Simulation summary

Compound  Theory  Remark  Valence band offset (film relative to the substrate) [eV]  Conduction band offset (film relative to the substrate) [eV]
film of zinc-blende BeTe(100) on chalcopyrite MgGeP2(001), lattice match 2  r²SCAN+rVV10 with HSE06 band edges  not checked against measurements  0.70  1.00